When Y2PtSi2 in C2/m is calculated with r²SCAN, the volume is 20 Å³/atom.

When Sr2AuO3 in C2/m is calculated with r2SCAN with independent particles and HSE06's gap, at long wavelengths, the static birefringence Δn (IPA) is 0.623 and the long-wavelength refractive index (IPA) is 2.38.

We ran GGA-PBEsol on Ti6IrGa in Pm-3 and found that its bulk modulus is 148 GPa.

We ran r2SCAN+rVV10 on a bilayer with Bi2Se3 on top of WSe2 (remark: unreliable, as it has next to no gap) and found that its binding energy between the layers is 15.30 meV Å⁻² and its vdW gap width is 3.453 Å.

When La2Pt3GeSi4 in P-4m2 is calculated with r²SCAN, the worst-axis ρ0λ is 38.1 ×10⁻¹⁶ Ω m².

When CsBr3 in P-1 is calculated with HSE, the calculated direct band gap is 2.918 eV.

When RbNaNpBr6 in P-31c is calculated with r2SCAN+U, the abs(m_spin) on Np (SOC) is 2.84 μ_B and the total ms (with SOC) is 2.88 μB per formula unit.

When Pd3Au2Ga in Cmmm is calculated with r²SCAN, the real part of the dielectric function at 633 nm is -6.9 and the imaginary permittivity ε″ at 633 nm is 17.

When Sc2CO in R-3m is calculated with r²SCAN, the lightness (L*) is 65, the CIE 1976 a* coordinate is -3, the b* (CIELAB color) is 1 and the chroma (C*ab) is 3.

When NpOSe in P4/nmm is calculated with r²SCAN, the abs(m_spin) on Np (SOC) is 2.61 μ_B and the total ms (with SOC) is 2.88 μB per formula unit.

When witherite (BaCO3) (gap: HSE06, wavelength: 589, thickness: 500) is calculated with r2SCAN with independent particles and HSE06's gap, where absorption reaches 1 per μm (remark: 0.95 eV above the gap), the E(α = 1 μm⁻¹) is 7.22 eV.

We ran r²SCAN on Na4UO5 in I4/m and found that its ω_max is 697 cm^-1, its maximum longitudinal phonon frequency at the Gamma point is 688 cm^-1, its average phonon frequency is 288 cm^-1, its ΘD from the first moment of the phonon DOS is 553 K, its largest gap in the vibrational density of states (VDOS) is 0 cm^-1 and its zero-point energy is 53.6 meV per atom.